Calculated properties

Compound  Symmetry  Functional  Result
Hg2Zn3SeTe4  Imm2  LDA  unit cell volume 567.8 Å³; number of formula units Z 2; volume per atom 28.39 Å³
Zr2Fe2Ga  C2/m  SevenNet-l3i5 (machine-learned potential)  unit-cell volume 161.0 Å³; number of atoms in the cell 10
W2MoRu  Fm-3m  vdW-DF-C09  cell volume (Z = 4) 243.6 Å³; volume per atom 15.23 Å³
Li2PbNpBr8  P-1  r2SCAN+rVV10  unit cell volume (12 atoms) 376.4 Å³